Calculated properties

| Formula | Space group | Case | Theory | Remark | Result |
|---|---|---|---|---|---|
| Au1 Pt9 Rh2 | No. 123 | - | DFT-r2SCAN | - | electronic density of states at the Fermi level N(EF) 1.15 per eV per atom |
| amorphous SiO2/predominantly crystalline HfO2 with an oxide layer of 50% aluminum and 50% polonium | - | - | DFT-r2SCAN | a learned potential made the glass | increase in stack thickness 2.577 Å; (E − E_crystalline oxide) per cation 0.135 eV |
| Ni4 Pt1 Rh1 | No. 123 | - | r²SCAN+SOC | - | orbital moment of Pt for a-axis magnetisation 0.096 μB |
| tetragonal caesium azide | - | - | DFT-r2SCAN | - | electron effective mass mn* (density of states) 1.5 m_0; effective density of states in the conduction band at room temperature 4.5e+19 cm^-3; E_CB2 − E_CB1 0.04 eV; mh 4.6 m_0; hole density-of-states effective mass 7.5 m_0; valence band effective density of states Nv at room temperature 5.2e+20 cm^-3 |
| Rh6PtZn | C2/m | - | DFT-r2SCAN | - | imaginary part of the interband dielectric function at 3 eV 15; imaginary part of the interband dielectric function at 5 eV 4.6 |
| Ge3N4 | P31c | Nb substituting for Ge (site 2 of 2), 1 in 12 | DFT-r2SCAN | doubtful | largest local magnetic moment (spin contribution) 0.469 μB |
| Ca1 Cr1 Mg2 N4 | No. 31 | conduction electrons | HSE06+SOC | - | S (300 K, doping 1e+18 cm⁻³) -715 μV K⁻¹; S (300 K, doping 1e+19 cm⁻³) -517 μV K⁻¹; S (300 K, doping 1e+20 cm⁻³) -320 μV K⁻¹; S (300 K, doping 1e+21 cm⁻³) -131 μV K⁻¹ |
| Hf1 Se4 Ta1 | No. 10 | - | r²SCAN+rVV10 | - | N(EF) with SOC 0.35 per eV per atom |
| Al1 Ga2 La4 | No. 166 | - | DFT-r2SCAN | - | mean atomic volume 29.6 Å³/atom |
| B12 H12 Zr1 | No. 15 | - | DFT-r2SCAN | - | hull distance 19 meV atom⁻¹; E_coh 4.52 eV/atom; density ρ 1.61 g/cm^3 |
| Y2Zn3Si | Pmc21 | - | DFT-r2SCAN | - | bulk modulus B 83 GPa |
| cadmium(II) oxide | No. 87 | - | DFT-r2SCAN | - | lowest optical phonon frequency at Γ (imaginary shown as negative) 34.14 cm⁻¹ |